| Formula | Space group | Functional | Remark | net magnetization [μB/atom] |
|---|---|---|---|---|
| Dy4CoAl | #216 | DFT-r2SCAN | 4f moments left out; the magnetic order is undecided | 0.01 |